Simulation summary

compound, symmetry, system, theory, result
SrAlSiH, P3m1, "-2.25% biaxial strain parallel to (0001), zero out-of-plane strain", PET-OMat-S (machine-learned potential), E_strain 11.01 meV atom⁻¹; mean biaxial stress (tension positive) -4.306 GPa
HfIn, P4/mmm, NSP calculation, DFT (r2SCAN), density 11.41 g/cm³; E_coh 4.64 eV atom⁻¹; DOS at EF 0.53 per eV per atom
TlInSe2, P63/mmc, "temperature: 600, carriers: electrons, doping: 19", AMSET in r2SCAN with spin-orbit coupling, electron mobility at 600 K (AMSET) 31 cm² V⁻¹ s⁻¹; AMSET thermopower at n = 10¹⁹ cm⁻³ and T = 600 K -385 uV/K
Li2CaCoO4, I-42m, -, DFT (r2SCAN), density 3.39 g/cm³; energy relative to the most stable decomposition products 92 meV atom⁻¹; E_coh 4.69 eV atom⁻¹